Calculated properties

HSE06 with spin–orbit coupling run on Ca3Sn2O7 (Cmcm), n-type carriers finished: S (600 K, doping 1e+18 cm⁻³) = -473 μV/K, S (600 K, doping 1e+19 cm⁻³) = -278 μV/K, S (600 K, doping 1e+20 cm⁻³) = -110 μV/K
HSE run on rutile SnO2(100) slab, O-terminated, with Sn beneath, from the bulk band edges finished: surface electron affinity = 6.47 eV [experiment: SnO2 (P42/mnm): surface electron affinity = 4.8 eV]